First-principles data

We ran r2SCANh on BiTa7V7ReO40 [P1] and found that its conventional cell volume (Z = 1) is 900.5 Å³.
When Li2In2GeSe6 [Cc] is calculated with MS2, the cell volume V is 1148 Å³, the number of atoms in the cell is 44 and the volume per atom is 26.08 Å³.
When yttrium fluoride (YF3) [P-3c1] is calculated with r2SCAN+rVV10, the unit cell volume is 272.4 Å³ and the number of atoms in the cell is 24.
We ran r2SCAN+U on barium monoferrite (BaFe2O4) [P21] and found that its volume of the unit cell is 455.0 Å³ and its number of atoms in the cell is 28.
When MgCdZn5Te7 [R3m] is calculated with DFT-PBEsol, the unit cell volume (hexagonal axes, Z = 3) is 1239 Å³ and the volume per atom is 29.49 Å³.
When Mo3Ge2 [P-1] is calculated with DFT (r2SCAN), the unit-cell volume (Z = 6) is 466.5 Å³.
We ran DFT (r2SCAN) on chalcopyrite lithium gallium selenide and found that its cell volume (16 atoms) is 373.3 Å³ and its volume per atom is 23.33 Å³.
When ZrTiZnN [Cmcm] is calculated with DFT (r2SCAN), the conventional cell volume is 223.2 Å³, the number of atoms in the cell is 16 and the volume per atom is 13.95 Å³.
We ran mBEEF on B2CO [I-42d] and found that its unit-cell volume (16 atoms) is 102.3 Å³ and its volume per atom is 6.393 Å³.
We ran Tersoff (force field) on Si7Ge [P-43m] and found that its cell volume V is 162.7 Å³ and its number of formula units Z is 1.
When calcium metaborate (CaB2O4) [Pbcn] is calculated with DFT (r2SCAN), the unit cell volume (Z = 4) is 307.7 Å³.
We ran PBEsol+SOC on CdZnO2 [P-4m2] and found that its cell volume is 55.02 Å³ and its number of formula units Z is 1.
We ran DFT-PBE on hexagonal diamond Si [P63/mmc] and found that its volume of the conventional unit cell is 82.01 Å³ and its number of atoms in the cell is 4.
When MgHF [Pmn21] is calculated with DFT (r2SCAN), the conventional cell volume is 63.18 Å³ and the number of formula units Z is 2.
We ran MACE-MPA-0 (machine-learned potential) on YSiGeNbO8 [I-4m2] and found that its unit cell volume (Z = 2) is 286.8 Å³ and its volume per atom is 11.95 Å³.
When neodymium manganite (NdMnO3) [Pm-3m] is calculated with DFT-PBEsol (remark: not the ground state), the volume of the conventional unit cell (Z = 1) is 54.73 Å³.
When Ta3Ni [Pm-3m] is calculated with MACE-MPA-0 (machine-learned potential), the volume of the unit cell is 63.47 Å³ and the number of formula units Z is 1.
When titanium aluminide (TiAl) [P4/nmm] is calculated with DFT (LDA), the volume of the conventional unit cell (4 atoms) is 62.21 Å³.
When Ba7Cd2Zn4Hf4O21 [Cmmm] is calculated with DFT (r2SCAN), the unit-cell volume is 1143 Å³, the number of formula units Z is 2 and the volume per atom is 15.04 Å³.
When CaMgZnF6 [P-31c] is calculated with DFT (r2SCAN), the volume of the conventional unit cell (18 atoms) is 228.8 Å³ and the volume per atom is 12.71 Å³.
When Al2BAs3 [I-4m2] is calculated with SCAN+rVV10, the volume of the unit cell is 234.3 Å³ and the number of formula units Z is 2.
When Ca2Si2AsP3 [C2] is calculated with DFT (r2SCAN), the unit cell volume (16 atoms) is 356.3 Å³.
We ran PET-OMAD-S (machine-learned potential) on CsRbPb2I6 [P4/mmm] and found that its volume of the conventional unit cell (10 atoms) is 485.7 Å³.
We ran PET-OMat-S+D3(BJ) (machine-learned potential) on KSbTe2 [P4mm] and found that its cell volume V is 150.8 Å³ and its number of atoms in the cell is 4.